Computed values

DFT (r2SCAN) run on WCrIr6 (P-6m2) finished: formation energy from the elements = -0.29 eV/atom
DFT (r2SCAN) run on Ca₃Ta₃WN₈ (R3̄m, rhombohedral) finished: Drude plasma frequency = 3.90 eV, rms electron group velocity at EF = 4.35 ×10⁵ m/s, resistivity–mean free path product (ρλ) = 15.2 ×10⁻¹⁶ Ω m², smallest intraband plasma frequency = 2.62 eV, maximum plasma frequency = 4.40 eV, ρλ product along the best axis = 12.1 ×10⁻¹⁶ Ω m²